crystal	space group	theory	energy above the ground-state hull [meV per atom]	cohesive energy [eV per atom]	calculated density [g/cm^3]
C5H9Br3O2	No. 11	r²SCAN+rVV10	257	3.91	2.59